First-principles data

crystal; symmetry; case; functional; change in total magnetic moment [μB]
Zn3Sb4O6F6; I-43m, #217; neutral zinc vacancy (V_{Zn}), Zn-rich; r2SCAN; 0.0
CoMoTeO6; P2_12_12, #18; neutral cobalt vacancy (V_{Co}), Co-rich; r2SCAN+U+rVV10; 5
MAB phase Mn2AlB2; -; neutral aluminum vacancy (V_{Al}), Al-rich; r2SCAN; 0.0
kagome-staircase Ni3V2O8; -; neutral vanadium vacancy (Vac_{V}), V-rich; r2SCAN+U; -1
Cd2Zn2TeSe3; C2; neutral Zn vacancy, Zn-rich; r2SCAN+rVV10; 0.0